{"compound": "MgGeSb2", "space_group": "I-42d", "system": "holes", "method": "r2SCAN + SOC", "remark": "The undoped crystal's own electrons and holes change the coefficient by 10 μV/K or more up to 10¹⁸ per cm³ at 600 K and up to 10¹⁹ at 900 K, and the second set's often at heavier doping and lower temperature too. Those values hang on the gap, and on giving electrons and holes the same relaxation time. r2SCAN usually makes a gap too narrow. HSE06 gives these bands a gap of 0.87 eV", "(PF/τ)_max (300 K, abs(S) ≥ 100 μV/K) [×10¹⁰ W/(m K² s)]": 4.2}
{"compound": "Al2SbP", "space_group": "P-4m2", "system": "electrons", "method": "r2SCAN + SOC", "remark": "The undoped crystal's own electrons and holes change the coefficient by 10 μV/K or more up to 10¹⁸ per cm³ at 900 K, and the second set's often at heavier doping and lower temperature too. Those values hang on the gap, and on giving electrons and holes the same relaxation time. r2SCAN usually makes a gap too narrow. HSE06 gives these bands a gap of 1.05 eV", "(PF/τ)_max (900 K, abs(S) ≥ 100 μV/K) [×10¹⁰ W/(m K² s)]": 25}
{"compound": "HfPd4Sb4Zr2", "space_group": "No. 121", "system": "negative charge carriers (e⁻)", "method": "HSE06 + SOC", "maximum power factor divided by relaxation time at 300 K [×10¹⁰ W/(m K² s)]": 12, "maximum power factor divided by relaxation time at 600 K [×10¹⁰ W/(m K² s)]": 37, "maximum power factor divided by relaxation time at 900 K [×10¹⁰ W/(m K² s)]": 64}
{"compound": "RbTe2Y", "space_group": "No. 194", "system": "negative charge carriers (e⁻)", "method": "HSE06 + SOC", "maximum power factor divided by relaxation time at 300 K [×10¹⁰ W/(m K² s)]": 12, "maximum power factor divided by relaxation time at 600 K [×10¹⁰ W/(m K² s)]": 34, "maximum power factor divided by relaxation time at 900 K [×10¹⁰ W/(m K² s)]": 61}
{"compound": "Sb2Te5", "space_group": "C2/m", "system": "electrons", "method": "HSE06 + SOC", "(PF/τ)_max (300 K, abs(S) ≥ 100 μV/K) [×10¹⁰ W/(m K² s)]": 5.3, "(PF/τ)_max (600 K, abs(S) ≥ 100 μV/K) [×10¹⁰ W/(m K² s)]": 22}
{"compound": "B3 beryllium selenide", "system": "negative charge carriers (e⁻)", "method": "r2SCAN + SOC", "maximum power factor divided by relaxation time at 300 K [×10¹⁰ W/(m K² s)]": 8.8, "maximum power factor divided by relaxation time at 600 K [×10¹⁰ W/(m K² s)]": 24, "maximum power factor divided by relaxation time at 900 K [×10¹⁰ W/(m K² s)]": 44}
{"compound": "HfN4Zr2", "space_group": "No. 63", "system": "free holes", "method": "HSE06 + SOC", "maximum power factor divided by relaxation time at 300 K [×10¹⁰ W/(m K² s)]": 7.2, "maximum power factor divided by relaxation time at 600 K [×10¹⁰ W/(m K² s)]": 20, "maximum power factor divided by relaxation time at 900 K [×10¹⁰ W/(m K² s)]": 37}
{"compound": "CaF6Sn", "space_group": "No. 148", "system": "negative charge carriers (e⁻)", "method": "HSE06 + SOC", "maximum power factor divided by relaxation time at 300 K [×10¹⁰ W/(m K² s)]": 3.5, "maximum power factor divided by relaxation time at 600 K [×10¹⁰ W/(m K² s)]": 9.4, "maximum power factor divided by relaxation time at 900 K [×10¹⁰ W/(m K² s)]": 16}
{"compound": "ordered HgTe0.75S0.25", "space_group": "No. 115", "system": "negative charge carriers (e⁻)", "method": "HSE06 + SOC", "maximum power factor divided by relaxation time at 300 K [×10¹⁰ W/(m K² s)]": 1.0, "maximum power factor divided by relaxation time at 600 K [×10¹⁰ W/(m K² s)]": 2.4, "maximum power factor divided by relaxation time at 900 K [×10¹⁰ W/(m K² s)]": 4.3}
{"compound": "O6Sb2U", "space_group": "No. 12", "system": "negative charge carriers (e⁻)", "method": "r2SCAN + SOC", "remark": "The undoped crystal's own electrons and holes change the coefficient by 10 μV/K or more up to 10¹⁹ per cm³ at 900 K, and the second set's often at heavier doping and lower temperature too. Those values, of which some even have their sign reversed, hang on the gap, and on giving electrons and holes the same relaxation time. r2SCAN usually makes a gap too narrow. HSE06 gives these bands a gap of 2.43 eV; The electrons are so heavy that they may hop rather than move in bands, which the calculation assumes", "maximum power factor divided by relaxation time at 300 K [×10¹⁰ W/(m K² s)]": 3.7, "maximum power factor divided by relaxation time at 600 K [×10¹⁰ W/(m K² s)]": 2.5, "maximum power factor divided by relaxation time at 900 K [×10¹⁰ W/(m K² s)]": 2.0}
{"compound": "Ba2MgP2", "space_group": "No. 72", "system": "free holes", "method": "HSE06 + SOC", "maximum power factor divided by relaxation time at 300 K [×10¹⁰ W/(m K² s)]": 11, "maximum power factor divided by relaxation time at 600 K [×10¹⁰ W/(m K² s)]": 32, "maximum power factor divided by relaxation time at 900 K [×10¹⁰ W/(m K² s)]": 49}
{"compound": "As2Ba2Cd", "space_group": "No. 36", "system": "negative charge carriers (e⁻)", "method": "r2SCAN + SOC", "remark": "The undoped crystal's own electrons and holes change the coefficient by 10 μV/K or more up to 10¹⁸ per cm³ at 900 K, and the second set's often at heavier doping and lower temperature too. Those values hang on the gap, and on giving electrons and holes the same relaxation time. r2SCAN usually makes a gap too narrow. HSE06 gives these bands a gap of 1.03 eV", "(PF/τ)_max (300 K, abs(S) ≥ 100 μV/K) [×10¹⁰ W/(m K² s)]": 1.6, "(PF/τ)_max (600 K, abs(S) ≥ 100 μV/K) [×10¹⁰ W/(m K² s)]": 4.5, "(PF/τ)_max (900 K, abs(S) ≥ 100 μV/K) [×10¹⁰ W/(m K² s)]": 12}